B₅NAs₄ in Imm2 | PBEsol | volume of the unit cell: 237.0 Å³ | number of formula units Z: 2 | volume per atom: 11.85 Å³
Mo₄MnCoNiB₇N₇SeS₇Br₃Cl₃ in P-3 | r2SCAN+rVV10 | unit-cell volume (Z = 2): 1156 Å³
Al₂NbC₂ in R-3m | PBEsol | unit cell volume (hexagonal axes): 176.3 Å³ | number of atoms in the cell: 15
RhV₂ in Fd-3m | HSE06 | volume of the conventional unit cell (Z = 8): 310.6 Å³
hexagonal cesium manganese trifluoride in P6₃/mmc | r2SCAN+rVV10 | cell volume: 496.2 Å³ | number of atoms in the cell: 30 | volume per atom: 16.54 Å³
CrCs₃S₃ in Cmce | r2SCAN+rVV10 | unit cell volume (Z = 8): 1886 Å³
Al₃Rh₄Sc in Im-3m | r2SCAN | unit-cell volume (Z = 2): 223.7 Å³
ScLiK₂Br₆ in P4/mcc | PBEsol | cell volume V: 578.8 Å³ | number of formula units Z: 2
Ca4TeSF4 in Cmmm | HSE06 | unit-cell volume: 366.0 Å³ | number of formula units Z: 2 | volume per atom: 18.30 Å³
AlFeO₄ in P2₁/c | r2SCAN (remark: not the ground state) | cell volume: 107.0 Å³ | number of atoms in the cell: 12
Fe₂SrTlCl₈ in C2/m | r2SCAN+U+rVV10 | cell volume: 704.4 Å³ | number of formula units Z: 2
Ga₅P₂As₂Sb in Imm2 | GFN1-xTB (tight binding) | cell volume: 486.1 Å³ | number of formula units Z: 2
WSnO₅ in Cm | PBEsol | conventional cell volume: 535.1 Å³ | number of formula units Z: 6
TaW2 in Cmcm | HSEsol+SOC | unit cell volume (12 atoms): 193.9 Å³
Zn5GaAl2 in Pbam | r2SCAN | unit-cell volume (Z = 2): 242.7 Å³
Hf₂CsSb₃O₁₂ in R-3c | PBE0 | volume of the conventional unit cell (hexagonal axes, Z = 6): 2002 Å³